Calculated properties

At the PBEsol level, W2Ir3Ni3 (P-6m2) shows a unit cell volume (Z = 1) of 105.1 Å³.
At the LDA level, In2GaN3 (I4/mmm, #139) shows a unit cell volume (Z = 2) of 136.4 Å³ and a volume per atom of 11.37 Å³.
According to HSE06, rock-salt magnesium telluride has a unit cell volume of 209.0 Å³ and a number of atoms in the cell of 8.
According to SCAN+rVV10, ordered InSb0.25As0.75 (Pm-3m, #221) has a unit cell volume of 191.7 Å³, a number of atoms in the cell of 8 and a volume per atom of 23.96 Å³.
At the r2SCAN level, Nb2Ni5 (Ibam, #72) shows a unit cell volume (Z = 4) of 350.6 Å³ and a volume per atom of 12.52 Å³.
According to LDA, half-Heusler MgPtSn has a unit cell volume of 244.2 Å³ and a number of formula units Z of 4.
At the r2SCAN level, Ti2Al3Pt3 (R-3m, #166) shows a unit cell volume (hexagonal axes, 48 atoms) of 731.1 Å³ and a volume per atom of 15.23 Å³.
At the r2SCAN level, Ni4Zn3Sn (C2/m, #12) shows a unit cell volume of 401.9 Å³ and a number of formula units Z of 4.
According to r2SCAN+rVV10, VTeSe (C2/m) has a unit cell volume of 284.8 Å³ and a number of atoms in the cell of 12.
At the PBEsol level, WN (P63/mmc) shows a unit cell volume (Z = 4) of 79.79 Å³ and a volume per atom of 9.974 Å³.
At the HSE06+D3 level, Au2O3Se3S (P1) shows a unit cell volume (63 atoms) of 1190 Å³ and a volume per atom of 18.89 Å³.
At the PBE level, Ti6Co3Al7 (Pmm2) shows a unit cell volume of 235.7 Å³ and a number of atoms in the cell of 16.
According to PBEsol, BaCd2Sb2 (P-3m1) has a unit cell volume of 157.2 Å³ and a number of atoms in the cell of 5.
At the r2SCAN+rVV10 level, GeSnO2Br2 (P4mm, #99) shows a unit cell volume of 108.5 Å³ and a number of formula units Z of 1.
At the r2SCAN+rVV10 level, Zn2Ta2VO8 (C2/c, #15) shows a unit cell volume of 581.9 Å³ and a number of atoms in the cell of 52.
At the HSE06 level, BaAgSi6 (P4/mmm, #123) shows a unit cell volume of 156.1 Å³ and a number of atoms in the cell of 8.
At the r2SCAN+rVV10 level, PbTaSe2 (P-6m2) shows a unit cell volume of 96.32 Å³ and a number of formula units Z of 1.
According to EAM (force field), Au6Al (R-3, #148) (remark: doubtful: it relaxed to a cell whose proportions differ from the given one's by over 8%) has a unit cell volume (hexagonal axes) of 365.0 Å³, a number of atoms in the cell of 21 and a volume per atom of 17.38 Å³.
According to r2SCAN, Ti2Nb3N5 (C2/m, #12) has a unit cell volume (20 atoms) of 204.9 Å³ and a volume per atom of 10.24 Å³.
According to LDA, Sn2AsTe (R-3m, #166) has a unit cell volume (hexagonal axes, 12 atoms) of 315.1 Å³.
According to BEEF-vdW, manganese aluminum boride MAB phase (Cmmm, #65) has a unit cell volume of 90.61 Å³ and a number of atoms in the cell of 10.
At the r2SCAN level, ilmenite-type magnesium titanate shows a unit cell volume (hexagonal axes, Z = 6) of 306.9 Å³.
According to r2SCAN+rVV10, Th4GeAsTe2 (P2/m, #10) has a unit cell volume of 236.2 Å³ and a number of atoms in the cell of 8.
According to PBEsol, PbF2 (lead(II) fluoride) (Fm-3m, #225) has a unit cell volume of 204.6 Å³ and a number of formula units Z of 4.
At the r2SCAN level, CaMgC4 (Cmmm, #65) shows a unit cell volume of 181.5 Å³ and a number of formula units Z of 2.
According to MACE-MPA-0 (machine-learned potential), ordered Sn1.5Si1.5C4 (R3m, #160) has a unit cell volume (hexagonal axes, 42 atoms) of 515.8 Å³ and a volume per atom of 12.28 Å³.
At the rMS-RPBEl level, Zr3Rh2AuAl3 (P-62m) shows a unit cell volume (9 atoms) of 159.6 Å³.
According to PET-OMat-S (machine-learned potential), Co3PdMn2 (Amm2, #38) has a unit cell volume of 138.8 Å³ and a number of formula units Z of 2.
At the PBE+D3(BJ) level, In4Te2SeS (P3m1) shows a unit cell volume of 252.8 Å³ and a number of formula units Z of 1.
At the r2SCAN+rVV10 level, Bi2O2(SO3) (P1, #1) shows a unit cell volume (Z = 1) of 112.5 Å³.
According to PW91, La4HfTi3O14 (R-3m) has a unit cell volume (hexagonal axes) of 889.4 Å³ and a number of formula units Z of 3.
At the r2SCAN+rVV10 level, C7H11KO9S (P-1, #2) shows a unit cell volume of 557.4 Å³ and a number of atoms in the cell of 58.